DFT-r2SCAN gives RbCdPO4 in P21/m a nearest neighbours (P–O) of 1.54 Å, a nearest neighbours (Cd–O) of 2.29 Å and a nearest neighbours (Rb–O) of 2.79 Å.
r2SCAN+rVV10 predicts that InLaCl₄ in No. 62 has a nearest neighbours (La–Cl) of 2.89 Å and a nearest neighbours (In–Cl) of 3.05 Å.
DFT-r2SCAN gives TiMnFe2Ir2Al2 in C2 a nearest neighbours (Fe–Al) of 2.56 Å, a nearest neighbours (Mn–Fe) of 2.56 Å and a nearest neighbours (Ti–Ir) of 2.58 Å.
DFT-r2SCAN gives FeMn₃As₄ in No. 10 a nearest neighbours (Fe–As) of 2.53 Å and a nearest neighbours (Mn–As) of 2.55 Å.
r2SCAN+U gives CaMn(SO4)2 in C2/m a nearest neighbours (S–O) of 1.46 Å, a nearest neighbours (Mn–O) of 2.10 Å and a nearest neighbours (Ca–O) of 2.34 Å.
DFT-r2SCAN gives ZrPu₃Na₄S₈ in No. 166 a nearest neighbours (Zr–S) of 2.63 Å, a nearest neighbours (Pu–S) of 2.79 Å and a nearest neighbours (Na–S) of 2.89 Å.
r2SCAN+rVV10 predicts that PtPBr2 in Cm has a nearest neighbours (P–Br) of 2.19 Å, a nearest neighbours (Pt–P) of 2.29 Å and a nearest neighbours (Pt–Br) of 2.65 Å.
r2SCAN+rVV10 gives AsP in No. 164 a nearest neighbours (As–P) of 2.37 Å.
r2SCAN+rVV10 gives Sc4SnBiTe2 in P2/m a nearest neighbours (Sc–Sn) of 2.88 Å, a nearest neighbours (Sc–Bi) of 2.94 Å and a nearest neighbours (Sc–Te) of 2.96 Å.
DFT-r2SCAN gives RuCoLa₂Ge₂ in No. 115 a nearest neighbours (Co–Ge) of 2.47 Å, a nearest neighbours (Ru–Ge) of 2.47 Å and a nearest neighbours (La–Co) of 3.06 Å.
DFT-r2SCAN predicts that InBaLi in No. 139 has a nearest neighbours (In–In) of 2.93 Å, a nearest neighbours (Li–In) of 2.94 Å and a nearest neighbours (Ba–In) of 3.66 Å.
r2SCAN+rVV10 predicts that PtNa₂Br₄ in No. 139 has a nearest neighbours (Pt–Br) of 2.44 Å and a nearest neighbours (Na–Br) of 3.16 Å.